{"compound": "tin(IV) sulfide", "space_group": "R-3m", "system": "T/K = 600", "method": "r²SCAN+rVV10", "phonon frequency below which 50% of the heat is carried [cm^-1]": 57, "phonon frequency below which 90% of the heat is carried [cm^-1]": 137}
{"compound": "Mg₃InGaO₆", "space_group": "R3m", "system": "T/K = 300", "method": "r2SCAN meta-GGA", "phonon frequency below which 50% of the heat is carried [cm^-1]": 89, "phonon frequency below which 90% of the heat is carried [cm^-1]": 265}
{"compound": "ReGaSi", "space_group": "P4/nmm", "system": "T/K = 300", "method": "r2SCAN meta-GGA", "phonon frequency below which 50% of the heat is carried [cm^-1]": 105, "phonon frequency below which 90% of the heat is carried [cm^-1]": 190}
{"compound": "CuMg₂GaS₄", "space_group": "I-42m", "system": "T/K = 300", "method": "r2SCAN meta-GGA", "phonon frequency below which 50% of the heat is carried [cm^-1]": 42, "phonon frequency below which 90% of the heat is carried [cm^-1]": 132}
{"compound": "tellurite (tellurium(IV) oxide)", "system": "T/K = 300", "method": "r²SCAN+rVV10", "phonon frequency below which 50% of the heat is carried [cm^-1]": 46, "phonon frequency below which 90% of the heat is carried [cm^-1]": 185}
{"compound": "alpha-distrontium divanadate", "system": "T/K = 300", "method": "r2SCAN meta-GGA", "phonon frequency below which 50% of the heat is carried [cm^-1]": 48, "phonon frequency below which 90% of the heat is carried [cm^-1]": 157}
{"compound": "barium metatantalate", "space_group": "C2/m", "system": "T/K = 600", "method": "r2SCAN meta-GGA", "phonon frequency below which 50% of the heat is carried [cm^-1]": 55, "phonon frequency below which 90% of the heat is carried [cm^-1]": 449}
{"compound": "MnPSe₄", "space_group": "C2/m", "system": "T/K = 300", "method": "r²SCAN+rVV10", "phonon frequency below which 50% of the heat is carried [cm^-1]": 55, "phonon frequency below which 90% of the heat is carried [cm^-1]": 123}
{"compound": "VN", "space_group": "I41md", "system": "at 600 K", "method": "r2SCAN meta-GGA", "phonon frequency below which 50% of the heat is carried [cm^-1]": 238, "phonon frequency below which 90% of the heat is carried [cm^-1]": 404}
{"compound": "calcium vanadate fluoride", "space_group": "P-1", "system": "T/K = 300", "method": "r2SCAN meta-GGA", "phonon frequency below which 50% of the heat is carried [cm^-1]": 78, "phonon frequency below which 90% of the heat is carried [cm^-1]": 308}
{"compound": "SrSnB₂S₆", "space_group": "R-3", "system": "T/K = 300", "method": "r2SCAN meta-GGA", "phonon frequency below which 50% of the heat is carried [cm^-1]": 37, "phonon frequency below which 90% of the heat is carried [cm^-1]": 113}
{"compound": "Hf₃GeO₈", "space_group": "P-43m", "system": "T/K = 600", "method": "r2SCAN meta-GGA", "phonon frequency below which 50% of the heat is carried [cm^-1]": 64, "phonon frequency below which 90% of the heat is carried [cm^-1]": 313}
{"compound": "neodymium orthophosphate", "space_group": "P2₁/c", "system": "T/K = 300", "method": "r2SCAN meta-GGA", "phonon frequency below which 50% of the heat is carried [cm^-1]": 63, "phonon frequency below which 90% of the heat is carried [cm^-1]": 193}
{"compound": "Al4SiC4", "space_group": "P63mc", "system": "at 300 K", "method": "r2SCAN meta-GGA", "phonon frequency below which 50% of the heat is carried [cm^-1]": 149, "phonon frequency below which 90% of the heat is carried [cm^-1]": 366}
{"compound": "Ga₅As₃S₃", "space_group": "Pmm2", "system": "T/K = 300", "method": "r2SCAN meta-GGA", "phonon frequency below which 50% of the heat is carried [cm^-1]": 46, "phonon frequency below which 90% of the heat is carried [cm^-1]": 103}
{"compound": "BaZn(SO₄)₂", "space_group": "P-3", "system": "T/K = 300", "method": "r2SCAN meta-GGA", "phonon frequency below which 50% of the heat is carried [cm^-1]": 55, "phonon frequency below which 90% of the heat is carried [cm^-1]": 164}
{"compound": "Sr₂Hf₇O₁₆", "space_group": "R-3", "system": "T/K = 300", "method": "r2SCAN meta-GGA", "phonon frequency below which 50% of the heat is carried [cm^-1]": 56, "phonon frequency below which 90% of the heat is carried [cm^-1]": 145}
{"compound": "Bi₄SnTe₇", "space_group": "P-3m1", "system": "T/K = 300", "method": "r²SCAN+rVV10", "phonon frequency below which 50% of the heat is carried [cm^-1]": 25, "phonon frequency below which 90% of the heat is carried [cm^-1]": 85}
{"compound": "MnPtPaO₆", "space_group": "C2/c", "system": "T/K = 600", "method": "r2SCAN meta-GGA", "phonon frequency below which 50% of the heat is carried [cm^-1]": 62, "phonon frequency below which 90% of the heat is carried [cm^-1]": 275}
{"compound": "β-MgMoO4", "space_group": "C2/m", "system": "at 300 K", "method": "r2SCAN meta-GGA", "phonon frequency below which 50% of the heat is carried [cm^-1]": 64}
{"compound": "CsAgTeS3", "space_group": "P21/c", "system": "at 300 K", "method": "r²SCAN+rVV10", "phonon frequency below which 50% of the heat is carried [cm^-1]": 23, "phonon frequency below which 90% of the heat is carried [cm^-1]": 65}
{"compound": "Mn₂InCr₃Se₈", "space_group": "R-3m", "system": "T/K = 300", "method": "r2SCAN meta-GGA", "phonon frequency below which 50% of the heat is carried [cm^-1]": 37, "phonon frequency below which 90% of the heat is carried [cm^-1]": 104}
{"compound": "bismuth(III) telluride", "space_group": "R3m", "system": "T/K = 600", "method": "r²SCAN+rVV10", "phonon frequency below which 50% of the heat is carried [cm^-1]": 21, "phonon frequency below which 90% of the heat is carried [cm^-1]": 76}
{"compound": "EuMg2Sb2", "space_group": "P-3m1", "system": "at 300 K", "method": "r²SCAN+rVV10", "phonon frequency below which 50% of the heat is carried [cm^-1]": 54, "phonon frequency below which 90% of the heat is carried [cm^-1]": 94}
{"compound": "CaPdF₄", "space_group": "I4/mcm", "system": "T/K = 300", "method": "r2SCAN meta-GGA", "phonon frequency below which 50% of the heat is carried [cm^-1]": 63, "phonon frequency below which 90% of the heat is carried [cm^-1]": 184}
{"compound": "Ca₂MnWN₄", "space_group": "Pmn2₁", "system": "T/K = 300", "method": "r2SCAN meta-GGA", "phonon frequency below which 50% of the heat is carried [cm^-1]": 55, "phonon frequency below which 90% of the heat is carried [cm^-1]": 144}
{"compound": "MgCdZn₂Te₄", "space_group": "I-42m", "system": "T/K = 300", "method": "r²SCAN+rVV10", "phonon frequency below which 50% of the heat is carried [cm^-1]": 27, "phonon frequency below which 90% of the heat is carried [cm^-1]": 67}
{"compound": "K₆CuSi₂O₈", "space_group": "P-1", "system": "T/K = 300", "method": "r2SCAN meta-GGA", "phonon frequency below which 50% of the heat is carried [cm^-1]": 49, "phonon frequency below which 90% of the heat is carried [cm^-1]": 208}
{"compound": "BaLaBiNiO₆", "space_group": "P1", "system": "T/K = 300", "method": "r²SCAN+U", "phonon frequency below which 50% of the heat is carried [cm^-1]": 45, "phonon frequency below which 90% of the heat is carried [cm^-1]": 142}
{"compound": "CaCu₂O₃", "space_group": "Pmmn", "system": "T/K = 600", "method": "r2SCAN meta-GGA", "phonon frequency below which 50% of the heat is carried [cm^-1]": 77, "phonon frequency below which 90% of the heat is carried [cm^-1]": 230}
{"compound": "CaH₂P₄O₁₂", "space_group": "P2₁/c", "system": "T/K = 300", "method": "r2SCAN meta-GGA", "phonon frequency below which 50% of the heat is carried [cm^-1]": 48, "phonon frequency below which 90% of the heat is carried [cm^-1]": 395}
{"compound": "Ag₂ZnGeTe₄", "space_group": "I-4", "system": "T/K = 300", "method": "r²SCAN+rVV10", "phonon frequency below which 50% of the heat is carried [cm^-1]": 20, "phonon frequency below which 90% of the heat is carried [cm^-1]": 73}